Calculated properties

[r2SCAN] Fe2CoGa [F-43m]: cell volume = 188.0 Å³, number of atoms in the cell = 16
[HSE06] ScIn [P4/mmm]: unit cell volume = 44.69 Å³, number of atoms in the cell = 2
[r2SCAN] AgZn2 [P63/mmc]: cell volume (Z = 4) = 180.2 Å³
[PET-MAD-S 1.6 (machine-learned potential)] Ag2SnCl6 [R-3]: unit-cell volume (hexagonal axes, 27 atoms) = 691.0 Å³